DFT results

crystal, space group, case, functional, remark, result
C14H24Br3CoN4, P-1, -, r2SCAN + spin-orbit coupling, -, valence spin splitting 0.00 meV; valence spin splitting coefficient α 0.00 eV Å; conduction spin splitting 0.00 meV; conduction spin splitting coefficient α 0.00 eV Å
molybdenum disilicide-structured MoSi2 (001)–Ti (0001) interface, -, -, r2SCAN+rVV10, -, spacing 1.93 Å
KPbLaBr6, P-31c, -, r2SCAN shifted to the HSE06 gap + spin-orbit coupling, -, refractive index at 589 nm (across c) 1.91; refractive index at 589 nm (along c) 1.86
Y2Ni2Sn, Immm, -, DFT (PBEsol), without LO-TO splitting, highest zone-center phonon 212 cm⁻¹
Ag2ZnI4, I-42m, -, r2SCAN+rVV10 shifted to the HSE06 gap, -, refractive index at long wavelengths 2.12; electronic permittivity 4.49; refractive index at 589 nm 2.21; birefringence at long wavelengths 0.001; birefringence at 589 nm 0.002; Abbe number 16
Cu2MgSiTe3S, Cm, "Mg-site Co (CoMg), under the most favorable growth conditions for the defect", r2SCAN+rVV10 with HSE06 band edges, -, formation energy with Fermi level at valence band top (charge +1) 1.47 eV; formation energy with Fermi level at valence band top (charge 0) 1.16 eV; formation energy with Fermi level at valence band top (charge -1) 2.15 eV; formation energy with Fermi level at valence band top (charge -2) 4.34 eV; formation energy with Fermi level at valence band top (charge -3) 6.57 eV
Y2SiI2, R-3m, -, r2SCAN+rVV10 shifted to the HSE06 gap, -, computed onset above band gap 0.45 eV; onset of direct absorption at 10 per μm 0.94 eV; efficiency of an ideal solar cell 0.5 μm thick by direct absorption 9.6 %
Hf2ON2, P1, -, r2SCAN meta-GGA, -, energy above hull 6 meV/atom; cohesive energy 7.49 eV/atom; density 10.49 g/cm³; formation energy with spin-orbit coupling -2.460 eV/atom
Pa3Al, Pm-3m, -, r2SCAN meta-GGA, -, magnetic moment 0.00 μB per atom
Hg2Be3Se3Te2, Cm, -, HSE06 hybrid DFT, -, computed smallest direct gap 1.377 eV
La2Ni4AuAs3, P-4m2, -, r2SCAN meta-GGA, -, volume 17.4 Å³ per atom
Ba3LaRuIrO9, P6_3mc, -, r2SCAN meta-GGA, -, mean Bader basin volume (Ba) 23.6 Å³; mean Bader basin volume (La) 17.4 Å³; mean Bader basin volume (Ru) 9.6 Å³; mean Bader basin volume (Ir) 11.5 Å³; mean Bader basin volume (O) 13.5 Å³
KSn2MoF8, P-1, -, r2SCAN+U, -, "sizes of spin moments (with spin-orbit coupling, Mo) 1.75 μB; net spin moment (with spin-orbit coupling) 3.00 μB per formula unit"
NbCoRu, P6_3/mmc, -, r2SCAN meta-GGA, -, largest atomic moment 0.65 μB; magnetisation 0.00 T; size of the spin polarisation at Fermi level 0.00 %; lead of parallel spins over the best other order -7 meV per magnetic atom
lithium niobate-structured LiNbO3 (11−20)–Ag (111) interface, -, -, r2SCAN+rVV10, this method failed a lab check: a work of adhesion's change between two substrates, work of separation 0.62 J/m²; work of adhesion (at most twice the metal's surface energy) 0.62 J/m²; contact angle 120 degrees
ZrVW, Imma, -, r2SCAN meta-GGA, -, permittivity at 633 nm (ε1) 4.8; permittivity at 633 nm (ε2) 37
Ti2AgAl8, P4/mmm, -, WC, -, formation energy -0.22 eV per atom
K3La2NdO6, C2/m, -, r2SCAN meta-GGA, -, nearest neighbours (Nd–O) 2.42 Å; nearest neighbours (La–O) 2.46 Å; nearest neighbours (K–O) 2.84 Å
C4HN5, P2_1/c, (010) plane strained biaxially by +2.4%, r2SCAN+D3(BJ), -, longest distance from N to its first shell of neighbours 1.340 Å
MoNiPt, Imm2, -, r2SCAN meta-GGA, -, nearest neighbours (Mo–Pt) 2.62 Å; nearest neighbours (Mo–Ni) 2.64 Å
Ba3CeAl2O8, P-3m1, -, r2SCAN shifted to the HSE06 gap, -, refractive index at long wavelengths 1.88; electronic permittivity 3.53; refractive index at 589 nm 1.92; birefringence at long wavelengths 0.059; birefringence at 589 nm 0.064; Abbe number 27
CuMgRhF6, P4_2nm, evaluated at temperature T = 300 K, r2SCAN meta-GGA, -, lattice thermal conductivity 3.1 W/(m K); isotopically pure lattice thermal conductivity 3.1 W/(m K); lattice thermal conductivity in 100 nm grains 2.6 W/(m K); lattice thermal diffusivity 1.0 mm²/s; isochoric heat capacity 2.99 MJ/(m³ K); heat capacity weighted anharmonic linewidth percent of frequency 3.6
Na2Tl2B10O17, C2/c, -, r2SCAN meta-GGA, -, rms displacement along one axis at 0 K (Na) 0.069 Å; rms displacement along one axis at 0 K (Tl) 0.050 Å; rms displacement along one axis at 0 K (B) 0.055 Å; rms displacement along one axis at 0 K (O) 0.062 Å
tavorite LiFe(SO4)F, -, -, r2SCAN+U, -, "rms displacement at 298 K (F, a) 0.120 Å; rms displacement at 298 K (F, b) 0.116 Å; rms displacement at 298 K (F, c) 0.102 Å"